Simulation summary

[HSE06 with spin-orbit coupling] Cs2Te2O5 (Amm2, orthorhombic): Rashba parameter at the valence band maximum (HSE06) = 0.21 eV Å, HSE06-calculated overall uniaxial share of spin polarisation at the conduction band edge = 98 %, HSE06+SOC band gap indirectness (E_dir − E_g) = 0.00 eV, HSE06 overall share of valence-band-edge spins along a single axis = 51 %, valence-band-edge valley splitting calculated with HSE06 = 0.000 meV